According to r2SCAN, Na14Bi5 (I-4, #82) has a heat of formation of -0.5 eV/atom. According to r²SCAN+rVV10, MgMn4Te5 (Cmcm, #63) has a largest site-resolved magnetic moment of 4.38 μB, a saturation magnetic polarisation J_s of 0.00 T and an energy of the lowest non-ferromagnetic order relative to the ferromagnetic state of -138 meV per magnetic atom. According to r²SCAN+rVV10, Rb2SrV4O12 (P4/mmm, #123) has a mass per unit volume of 3.21 g/cm³, an energy relative to the most stable decomposition products of 25 meV atom⁻¹ and a cohesive energy per atom of 5.72 eV/atom. According to PBEsol, PbMo2O6 (P4/mmm) has a mass per unit volume of 7.02 g/cm³ and a N(E_F) of 0.27 per eV per atom. At the r2SCAN level, the (10-11) face of sederholmite (NiSe) (remark: may be polar) shows a surface energy of 0.8 J/m². At the r2SCAN level, Ca2ZnSi3 (Fmmm) shows a mass per unit volume of 3.08 g/cm³, an energy relative to the most stable decomposition products of -18 meV atom⁻¹, a cohesive energy per atom of 3.77 eV/atom and a N(E_F) of 0.34 per eV per atom. At the r²SCAN+rVV10 level, Li2SeCl6 (P312, #149) shows a magnetic moment per atom of 0.0 Bohr magnetons per atom. According to r²SCAN+rVV10, CsRbS (Pnma, #62) has a volume per atom of 36 Å^3/atom. At the r2SCAN level, TiBH (R-3m, #166) shows a mass per unit volume of 4.23 g/cm³, an energy relative to the most stable decomposition products of 10 meV atom⁻¹, a cohesive energy per atom of 5.22 eV/atom and a N(E_F) of 0.18 per eV per atom. According to PBEsol, K2TaSbO6 (Fm-3m, #225) (compare: mixture) has a PBEsol equilibrium volume of 12.57 Å^3/atom and an energy of formation ΔE_f (GGA-PBEsol) of -2.182 eV/atom. According to r2SCAN, Y2ScPt3 (Immm, #71) has a mass per unit volume of 10.91 g/cm³, a cohesive energy per atom of 6.22 eV/atom and a N(E_F) of 0.574 per eV per atom. At the r2SCAN level, Th3SiAs2 (P4/nmm, #129) shows a volume per atom of 27 Å^3/atom.